r2SCAN gives Ba4Nb25O40 (P2/m, monoclinic) a formation energy relative to the convex hull of 24 meV atom⁻¹, a cohesive energy of 6.78 eV atom⁻¹, a density of states at the Fermi energy of 0.17 per eV per atom, an unenhanced Sommerfeld coefficient γ of 28.3 mJ/(mol K²) and a density ρ of 6.48 g/cm3.
r2SCAN+rVV10, harmonic predicts that B4CN4 (R-3c, rhombohedral) has a r2SCAN first phonon gap ω_top/ω_bottom (no gap = 1) of 1.01, a DFT-r2SCAN zero point energy of 157.8 meV atom⁻¹ and a phonon entropy at 298 K calculated with r2SCAN of 63.9 J/(mol K).
r2SCAN+rVV10 predicts that Mn3Te8 (R-3, rhombohedral) has a formation energy relative to the convex hull of 40 meV atom⁻¹, a cohesive energy of 3.06 eV atom⁻¹, a density of states at the Fermi energy of 0.38 per eV per atom, an unenhanced Sommerfeld coefficient γ of 9.9 mJ/(mol K²), a density ρ of 6.32 g/cm3 and a formation energy with SOC of -0.293 eV atom⁻¹.
r2SCAN predicts that Yb2CdGe2 (P4/mbm, tetragonal) has a formation energy relative to the convex hull of 20 meV atom⁻¹, a cohesive energy of 3.25 eV atom⁻¹, a density of states at the Fermi energy of 0.83 per eV per atom, an unenhanced Sommerfeld coefficient γ of 9.75 mJ/(mol K²), a density ρ of 8.92 g/cm3 and a formation energy with SOC of -0.691 eV atom⁻¹.